Computed values

Task: estimate the PET-MAD-S 1.6 (machine-learned potential) result for LaCO3F (P-62m).
Answer: unit-cell volume 224.2 Å³, number of atoms in the cell 18 and volume per atom 12.46 Å³

Task: estimate the MACE-MPA-0 (machine-learned potential) result for Rb2KCrF6 (Fm-3m).
Answer: conventional cell volume (Z = 4) 742.1 Å³